r²SCAN + SOC run on La6FeAl2 (P-62m) finished: magnetocrystalline anisotropy coefficient = 0.037 MJ/m³, magneto-crystalline anisotropy energy E_MCA = 0.064 meV per magnetic atom
r²SCAN + SOC run on CoMn2O6 (P-31m) finished: magnetocrystalline anisotropy coefficient = 0.40 MJ/m³, magneto-crystalline anisotropy energy E_MCA = 0.076 meV per magnetic atom, anisotropy field = 1.1 T, magnetic hardness parameter κ = 0.80, upper bound on (BH)_max = 154 kJ/m³, net spin magnetization = 0.88 T